DFT results

When Sc₄Pd₂AgAu (R3̄m) is calculated with r2SCAN meta-GGA, the energy above hull (E_hull) is 23 meV per atom, the E_coh is 4.55 eV/atom, the DOS at EF is 0.73 per eV per atom, the γ_band is 13.68 mJ/(mol K²), the D_calc is 7.73 g cm⁻³ and the spin-orbit-corrected formation energy per atom is -0.740 eV/atom. When Ca₂ZnRuO₆ (C2/m) is calculated with r2SCAN meta-GGA, the energy above hull (E_hull) is 45 meV per atom, the E_coh is 4.95 eV/atom, the DOS at EF is 0.44 per eV per atom, the γ_band is 10.3 mJ/(mol K²) and the D_calc is 4.95 g cm⁻³. We ran r2SCAN+rVV10 on Y₃SbSe₂ (Immm) and found that its energy above hull (E_hull) is 7 meV per atom, its E_coh is 5.37 eV/atom, its DOS at EF is 0.42 per eV per atom, its γ_band is 6.00 mJ/(mol K²), its D_calc is 5.90 g cm⁻³ and its spin-orbit-corrected formation energy per atom is -1.830 eV/atom. We ran r2SCAN meta-GGA on TmNi₄As₂ (P4₂/mnm) and found that its energy above hull (E_hull) is 0.0 meV per atom, its DOS at EF is 0.67 per eV per atom, its γ_band is 10.99 mJ/(mol K²) and its D_calc is 9.65 g cm⁻³. We ran r2SCAN meta-GGA on MnAu5Zn (P4/mmm) and found that its energy above hull (E_hull) is 48 meV per atom, its E_coh is 3.28 eV/atom, its DOS at EF is 0.30 per eV per atom, its γ_band is 4.97 mJ/(mol K²), its D_calc is 14.92 g cm⁻³ and its spin-orbit-corrected formation energy per atom is -0.171 eV/atom. We ran r2SCAN meta-GGA on CaCuZn (C2/m) and found that its energy above hull (E_hull) is 18 meV per atom, its E_coh is 2.69 eV/atom, its DOS at EF is 0.54 per eV per atom, its γ_band is 3.78 mJ/(mol K²) and its D_calc is 4.82 g cm⁻³. We ran r2SCAN meta-GGA on Mn₂FeIr₉ (P4/mmm) and found that its energy above hull (E_hull) is 23 meV per atom, its E_coh is 6.45 eV/atom, its DOS at EF is 0.84 per eV per atom, its γ_band is 23.8 mJ/(mol K²), its D_calc is 18.89 g cm⁻³ and its spin-orbit-corrected formation energy per atom is -0.192 eV/atom. We ran r2SCAN meta-GGA on BaSr₂ (Cmcm) and found that its energy above hull (E_hull) is 0.0 meV per atom, its E_coh is 1.92 eV/atom, its DOS at EF is 0.51 per eV per atom, its γ_band is 3.63 mJ/(mol K²) and its D_calc is 2.90 g cm⁻³. When Cr₃NiP₂ (Pmc2₁) is calculated with r2SCAN meta-GGA, the energy above hull (E_hull) is 34 meV per atom, the E_coh is 4.12 eV/atom, the DOS at EF is 0.49 per eV per atom, the γ_band is 6.90 mJ/(mol K²) and the D_calc is 6.24 g cm⁻³. We ran r2SCAN meta-GGA on GdCu2Zn3 (P6/mmm) and found that its energy above hull (E_hull) is 0.0 meV per atom, its E_coh is 3.02 eV/atom, its DOS at EF is 0.46 per eV per atom, its γ_band is 6.54 mJ/(mol K²) and its D_calc is 8.41 g cm⁻³. When Ag3RuBr6Cl2 (C2/m) is calculated with r2SCAN+rVV10, the energy above hull (E_hull) is 32 meV per atom, the E_coh is 2.75 eV/atom, the DOS at EF is 0.39 per eV per atom, the γ_band is 11.0 mJ/(mol K²) and the D_calc is 5.23 g cm⁻³. We ran r2SCAN meta-GGA on YTiRuSi₂ (I4̄m2) and found that its energy above hull (E_hull) is 24 meV per atom, its E_coh is 5.78 eV/atom, its DOS at EF is 0.32 per eV per atom, its γ_band is 3.80 mJ/(mol K²) and its D_calc is 5.70 g cm⁻³. We ran r2SCAN meta-GGA on Zr₁₂AgAl₃ (P4/mmm) and found that its energy above hull (E_hull) is 26 meV per atom, its E_coh is 5.35 eV/atom, its DOS at EF is 0.91 per eV per atom, its γ_band is 34.2 mJ/(mol K²) and its D_calc is 6.33 g cm⁻³. When Rh4CuZn5 (P4/mmm) is calculated with r2SCAN meta-GGA, the energy above hull (E_hull) is 29 meV per atom, the E_coh is 3.69 eV/atom, the DOS at EF is 0.36 per eV per atom, the γ_band is 8.5 mJ/(mol K²) and the D_calc is 10.13 g cm⁻³. We ran r2SCAN meta-GGA on Ag₆Zn₅Sn (P2/m) and found that its energy above hull (E_hull) is 70 meV per atom, its E_coh is 2.29 eV/atom, its DOS at EF is 0.25 per eV per atom, its γ_band is 7.0 mJ/(mol K²), its D_calc is 9.16 g cm⁻³ and its spin-orbit-corrected formation energy per atom is 0.027 eV/atom. We ran r2SCAN meta-GGA on Ti₆Ru₇Al₁₆ (Fm3̄m) and found that its energy above hull (E_hull) is 97 meV per atom, its E_coh is 5.06 eV/atom, its DOS at EF is 0.57 per eV per atom, its γ_band is 39.2 mJ/(mol K²) and its D_calc is 5.38 g cm⁻³. When Y9Mg5Ni4 (P4/mmm) is calculated with r2SCAN meta-GGA, the energy above hull (E_hull) is 1 meV per atom, the E_coh is 3.80 eV/atom, the DOS at EF is 0.75 per eV per atom, the γ_band is 32.0 mJ/(mol K²) and the D_calc is 4.40 g cm⁻³. When Ti₆Au₂ON (Fm3̄m) is calculated with r2SCAN meta-GGA, the energy above hull (E_hull) is 0.0 meV per atom, the E_coh is 5.55 eV/atom, the DOS at EF is 0.42 per eV per atom, the γ_band is 9.9 mJ/(mol K²), the D_calc is 8.47 g cm⁻³ and the spin-orbit-corrected formation energy per atom is -1.311 eV/atom. When BaLaPt2Zn2 (P-3m1) is calculated with r2SCAN meta-GGA, the energy above hull (E_hull) is 2 meV per atom, the E_coh is 4.23 eV/atom, the DOS at EF is 0.72 per eV per atom, the γ_band is 10.14 mJ/(mol K²), the D_calc is 9.07 g cm⁻³ and the spin-orbit-corrected formation energy per atom is -0.828 eV/atom. We ran r2SCAN meta-GGA on TiNbWZn (P4mm) and found that its energy above hull (E_hull) is 68 meV per atom, its E_coh is 5.23 eV/atom, its DOS at EF is 0.87 per eV per atom, its γ_band is 8.24 mJ/(mol K²), its D_calc is 10.05 g cm⁻³ and its spin-orbit-corrected formation energy per atom is -0.084 eV/atom. We ran r2SCAN meta-GGA on Sc₆Ru₅Si (Cmmm) and found that its energy above hull (E_hull) is 32 meV per atom, its E_coh is 5.66 eV/atom, its DOS at EF is 0.49 per eV per atom, its γ_band is 13.7 mJ/(mol K²) and its D_calc is 6.75 g cm⁻³. We ran r2SCAN meta-GGA on CrMn₃Co₄ (I4/mmm) and found that its energy above hull (E_hull) is 95 meV per atom, its E_coh is 4.07 eV/atom, its DOS at EF is 0.49 per eV per atom, its γ_band is 9.12 mJ/(mol K²) and its D_calc is 7.92 g cm⁻³. When Ba2LaPtO6 (Fm-3m) is calculated with r2SCAN meta-GGA, the energy above hull (E_hull) is 0.0 meV per atom, the E_coh is 5.49 eV/atom, the DOS at EF is 0.49 per eV per atom, the γ_band is 11.6 mJ/(mol K²), the D_calc is 7.39 g cm⁻³ and the spin-orbit-corrected formation energy per atom is -2.439 eV/atom. When LaMgPd (Pnma) is calculated with r2SCAN meta-GGA, the energy above hull (E_hull) is 12 meV per atom, the E_coh is 3.89 eV/atom, the DOS at EF is 0.70 per eV per atom, the γ_band is 4.98 mJ/(mol K²) and the D_calc is 6.24 g cm⁻³.